Computed values

r²SCAN predicts that La$_{3}$Cu$_{2}$B$_{2}$N$_{3}$ [I4/mmm, #139] has a formation energy of -1.02 eV per atom. r²SCAN gives La$_{2}$NSe [R3m, #160] a formation energy of -1.83 eV per atom. rSCAN gives In5AlP2As4 [R3] (remark: doubtful: it includes the strain energy of another functional's geometry) a formation energy of -0.41 eV per atom. r2SCAN+rVV10 gives Y6BiSb2As3 [C2/m] a formation energy of -1.55 eV per atom. r²SCAN gives Li$_{2}$SrCeF$_{8}$ [I-4, #82] a formation energy of -3.80 eV per atom. r2SCAN+rVV10 predicts that a random alloy of ZnTeSe (Se fraction 0.622) [F-43m, #216] has a formation energy of -0.70 eV per atom. GGA-PBEsol gives NaCl$_{3}$ (sodium trichloride) [R-3m, #166] a formation energy of -0.94 eV per atom. r2SCAN+rVV10 gives C$_{12}$H$_{8}$Cl$_{2}$N$_{2}$O$_{5}$ [Cc, #9] a formation energy of -0.36 eV per atom.